Calculated properties

Q: What does r²SCAN+U give for tetragonal Eu2 Mn1 O7 Si2 in P-42_1m?
A: The heat capacity at 50 K and constant volume is 55 J/(mol K), the heat capacity at 100 K and constant volume is 110 J/(mol K), the heat capacity at 200 K and constant volume is 176 J/(mol K), the heat capacity at 298 K and constant volume is 216 J/(mol K), the heat capacity at 600 K and constant volume is 269 J/(mol K) and the heat capacity at 1000 K and constant volume is 287 J/(mol K).

Q: What does PBEsol+DMFT give for orthorhombic As1 Li1 Ni2 P1 in Cmcm?
A: The linear specific heat coefficient γ is 7.405 mJ/(mol K²).

Task: estimate the r²SCAN, harmonic, at constant volume result for monoclinic C16 Hf7 N32 Ti1 in C2.
Answer: isochoric heat capacity at 298 K from r2SCAN harmonic lattice dynamics 896 J/(mol K)

Q: What does PBEsol+DMFT give for trigonal titanium vanadium tin sulfide (TiVSn2S8) in P-3m1?
A: The linear specific heat coefficient γ is 45.24 mJ/(mol K²).

Q: What does r²SCAN+U give for cubic copper vanadium oxide (Cu3V4O12) in Im-3?
A: The energy above the ground-state hull is 67 meV/atom, the density of states at the Fermi level is 0.21 per eV per atom, the bare linear specific-heat coefficient γb is 9.3 mJ/(mol K²) and the crystal density is 5.24 g/cc.

Q: What does DFT-r2SCAN give for tetragonal intermetallic Mo8Mn in I4/mmm?
A: The energy above the ground-state hull is 47 meV/atom, the cohesive energy per atom is 5.32 eV per atom, the density of states at the Fermi level is 0.65 per eV per atom, the bare linear specific-heat coefficient γb is 13.77 mJ/(mol K²) and the crystal density is 9.84 g/cc.

Q: What does DFT-r2SCAN give for Ti5SiB2 in I4/mcm?
A: The energy above the ground-state hull is 45 meV/atom, the cohesive energy per atom is 5.74 eV per atom, the density of states at the Fermi level is 0.67 per eV per atom, the bare linear specific-heat coefficient γb is 12.64 mJ/(mol K²) and the crystal density is 4.47 g/cc.

Task: estimate the DFT-r2SCAN result for rhombohedral cesium niobium fluoride (Cs6NbF12) in R-3.
Answer: energy above the ground-state hull 100 meV/atom, cohesive energy per atom 4.02 eV per atom, density of states at the Fermi level 0.43 per eV per atom, bare linear specific-heat coefficient γb 19.2 mJ/(mol K²) and crystal density 3.40 g/cc

Q: What does r²SCAN+rVV10 give for tetragonal In4 Sb3 Se1 in I-42m?
A: The energy above the ground-state hull is 103 meV/atom, the cohesive energy per atom is 2.92 eV per atom, the density of states at the Fermi level is 0.26 per eV per atom, the bare linear specific-heat coefficient γb is 4.88 mJ/(mol K²), the crystal density is 5.44 g/cc and the formation energy E_f calculated with spin–orbit coupling (SOC) is -0.212 eV per atom.

Task: estimate the DFT-r2SCAN result for orthorhombic O8 Si3 Sn1 in Pmmm.
Answer: min. optical phonon freq. at Γ (imag. as negative) 150.0 cm-1, mean linear expansion coefficient α at room temperature 4.812 ppm/°C, Grüneisen coefficient at a temperature of 300 K 1.357, heat capacity at constant pressure (300 K) 188.0 J/(mol K) and entropy S at T = 298.15 K 137.4 J/(mol K)

Q: What does DFT-r2SCAN give for orthorhombic intermetallic CuZn4Al in Fmmm?
A: The energy above the ground-state hull is 79 meV/atom, the cohesive energy per atom is 2.24 eV per atom, the density of states at the Fermi level is 0.22 per eV per atom, the bare linear specific-heat coefficient γb is 3.12 mJ/(mol K²) and the crystal density is 6.50 g/cc.

Task: estimate the PET-OMAD-S (machine-learned potential) result for β-CoGa.
Answer: mean linear expansion coefficient α at room temperature 12.43 ppm/°C, Grüneisen coefficient at a temperature of 300 K 2.016, heat capacity at constant pressure (300 K) 47.40 J/(mol K) and entropy S at T = 298.15 K 58.28 J/(mol K)

Q: What does PBEsol+DMFT give for IrCo2NiGa4 in R-3m?
A: The linear specific heat coefficient γ is 37.744 mJ/(mol K²).

Task: estimate the DFT-r2SCAN result for cubic vanadium iron germanide (V6FeGe) in Pm-3.
Answer: energy above the ground-state hull 23 meV/atom, cohesive energy per atom 4.78 eV per atom, density of states at the Fermi level 1.00 per eV per atom, bare linear specific-heat coefficient γb 18.80 mJ/(mol K²) and crystal density 6.98 g/cc

Task: estimate the DFT-r2SCAN result for cubic niobium iron nitride (Nb4Fe2N) in Fd-3m.
Answer: energy above the ground-state hull 0.0 meV/atom, cohesive energy per atom 6.17 eV per atom, density of states at the Fermi level 0.63 per eV per atom, bare linear specific-heat coefficient γb 10.50 mJ/(mol K²) and crystal density 8.28 g/cc

Q: What does r²SCAN+rVV10 give for tetragonal intermetallic Sr2ZnBi5 in I4mm?
A: The energy above the ground-state hull is 124 meV/atom, the cohesive energy per atom is 2.72 eV per atom, the density of states at the Fermi level is 0.52 per eV per atom, the bare linear specific-heat coefficient γb is 9.76 mJ/(mol K²), the crystal density is 8.61 g/cc and the formation energy E_f calculated with spin–orbit coupling (SOC) is -0.427 eV per atom.